[r2SCAN+rVV10] W2TiMoS8 in No. 156: ΔEf = -1.1 eV per atom